PET-OMat-S+D3(BJ) (machine-learned potential) gives 1T-HfSe2 (space group P-3m1) a conventional cell volume (Z = 1) of 72.80 Å³ and a volume per atom of 24.27 Å³.

GGA-PBEsol predicts that Au2InScSe3S (space group P1, No. 1) has a cell volume V of 186.9 Å³ and a number of formula units Z of 1.

r²SCAN+D4 gives CH3SCl3 (space group P-1, No. 2) a unit cell volume (16 atoms) of 268.6 Å³.

r²SCAN predicts that GaSi3N5 (space group P-6) has a conventional cell volume of 296.5 Å³ and a number of formula units Z of 3.